Q: What does r2SCAN+SOC give for Bi2Hg3S2Cl8 (space group C2/m)?
A: The valence spin splitting is 0.00 meV, the valence spin splitting coefficient α is 0.00 eV Å, the conduction spin splitting is 0.00 meV and the conduction spin splitting coefficient α is 0.00 eV Å.

Task: estimate the r2SCAN result for Ti2Pd2Cu2GaAl (space group P-4m2).
Answer: colour CIELAB (L*) 71, colour CIELAB (a*) 4, colour CIELAB (b*) 1 and colour CIELAB (C*) 5

Q: What does r2SCAN give for CrRh2Ir5 (space group I4/mmm)?
A: The field gradient Vzz (Cr) is -0.87 ×10²¹ V/m², the field gradient's asymmetry (Cr) is 0.00, the quadrupole coupling size (Cr) is 3.14 MHz, the highest NQR line (Cr) is 1.57 MHz, the field gradient Vzz (Rh) is 0.40 ×10²¹ V/m² and the field gradient's asymmetry (Rh) is 0.00.

Task: estimate the HSE06 result for Na6PdF8 (space group Fm-3m).
Answer: calculated least direct gap 4.09 eV, density 3.23 g/cm³ and energy above competing phases 25 meV/atom

Task: estimate the r2SCAN+rVV10 with HSE06 band edges result for the point defect v_{H} in C15H13ClN2O2S (space group P-1) (2i site at (0.37, 0.48, 0.38), in equilibrium with the host's decomposition products) (remark: further charges may be stable).
Answer: formation energy with Fermi level in mid gap 1.58 eV

Q: What does r2SCAN give for Ba2NiCuAs2 (space group P-6m2)?
A: The spin polarisation at Fermi level is -27 %.

Q: What does r2SCAN and r2SCAN+rVV10 give for δ-GaSe (space group P63mc) (remark: signs depend on the cell's orientation)?
A: The ions' part of the Pockels coefficient (r33) is 0.06 pm/V, the ions' part of the Pockels coefficient (r51) is 0.03 pm/V and the ions' part of the Pockels coefficient (r13) is 0.02 pm/V.

Q: What does r2SCAN with HSE06 band edges give for largely disordered TaY on an a-Al2O3 substrate, with 2 interfacial O atoms per nm² (remark: a learned potential made the glass; doubtful)?
A: The hole barrier is 5.257 eV.

Q: What does PBEsol give for CrAu5 (space group C2/m) (-2% uniaxial strain along [001])?
A: The longest distance from Au to its first shell of neighbours is 2.914 Å and the mean transverse strain is 0.770 %.

Task: estimate the r2SCAN result for double perovskite La2ZnTiO6.
Answer: rms displacement along one axis at 298 K (La) 0.077 Å, rms displacement along one axis at 298 K (Zn) 0.074 Å, rms displacement along one axis at 298 K (Ti) 0.065 Å and rms displacement along one axis at 298 K (O) 0.086 Å

Task: estimate the HSE06 result for Ca on Zr's site next to Ca on Zr's site in monoclinic ZrO2 (space group P21/c) (remark: the host may rearrange around Ca_Zr–Ca_Zr(+1); a lower state of Ca_Zr–Ca_Zr(+1) may be missing; the host may rearrange around Ca_Zr(0)).
Answer: binding energy (positive if they attract) (Fermi level at the host's own trapped hole's level) 0.62 eV

Q: What does r2SCAN give for ZrSnO4 (space group I-4m2)?
A: The largest longitudinal e is 0.12 C/m², the largest longitudinal d is 0.6 pC/N, the largest shear d is 2.6 pC/N, the size of hydrostatic d is 0.0 pC/N, the largest longitudinal g is 6.6 mV m/N and the largest thickness coupling k2 is 0.1 %.